| Crystal | Symmetry | Method | Remark | Total magnetic moment per formula unit [μB] |
|---|---|---|---|---|
| Tm3ScS6 | Ia-3, #206 | r2SCAN | 4f moments left out | 0.00 |
| BiGaWO6 | P31c, #159 | r2SCAN | - | 0.00 |
| SrPbRu2O6 | I-42m, #121 | PBE | another spin order may be lower | 3.23 |
| PtGa | P213 | PBEsol | - | 0.00 |
| Na2CoV3O10 | Pm, #6 | r2SCAN | another spin order may be lower | 4.0 |
| CsMnFeS3 | C2221, #20 | r2SCAN | - | 0.00 |
| Hg4SeS3 | C2, #5 | r2SCAN | - | 0.00 |
| Mg24HgZn7O32 | P4/mmm, #123 | HSEsol | - | 0.00 |
| Ni5Au | P4/mmm, #123 | PBEsol+SOC | another spin order may be lower | 2.86 |
| NaAlGe | P4/nmm, #129 | r2SCAN | - | 0.00 |
| Fr2RbGdCl6 | Fm-3m, #225 | r²SCAN+rVV10 | - | 7.0 |
| spinel MgCo2O4 | - | r2SCAN | - | 0.00 |
| Be5P4F10 | P-4m2 | r²SCAN+rVV10 | - | 0.00 |
| Na2Zr(OH)6 | P-3, #147 | r²SCAN+rVV10 | - | 0.00 |
| Rb4O | Cmmm | optB86b-vdW | - | 0.00 |
| NdCuSi | P63/mmc, #194 | PBEsol | other calculations of this phase find no net moment | 3.21 |
| BaAgO2 | P42/mmc, #131 | r2SCAN | - | 0.00 |
| CdIn2GeN4 | I-42m, #121 | r2SCAN | - | 0.00 |
| FeCo4Si3 | Cmmm, #65 | LDA | - | 0.49 |
| CuCoO(PO4) | C2/c | r²SCAN+U | - | 0.00 |
| Li4CuCl5 | P4/nmm, #129 | r2SCAN | - | 0.00 |
| LiZn2GaO4 | Pc, #7 | r2SCAN | - | 0.00 |
| MnTe2 | P-3m1, #164 | SCAN+rVV10 | - | 3.14 |
| CoPt2Ni4 | C2/m, #12 | PBEsol | another spin order may be lower | 5.09 |
| Ra2MgTeO6 | R-3m, #166 | r2SCAN | - | 0.00 |
| FrMnCl3 | P63/mmc, #194 | r²SCAN+U+rVV10 | - | 0.00 |
| Ca3LaN3 | Pm-3m, #221 | r2SCAN | - | 1.77 |
| Y3In2Al | Cmmm, #65 | r2SCAN | - | 0.00 |
| CaFeOS | Cmc21, #36 | revTPSS | - | 0.00 |
| CaGaSn | Pnma, #62 | r2SCAN | - | 0.00 |
| Mn(O2)F4 | P-1, #2 | r²SCAN+rVV10 | - | 5.00 |
| BaBi3O4TeI | Pmn21, #31 | r2SCAN | - | 0.00 |